r²SCAN predicts that La₃PtGa₅O₁₄ (P321, trigonal) has an energy spacing of the two uppermost valence bands of 0.00 eV. r²SCAN predicts that SrBeZr₂N₄ (Cmcm, orthorhombic) has an energy spacing of the two uppermost valence bands of 0.00 eV.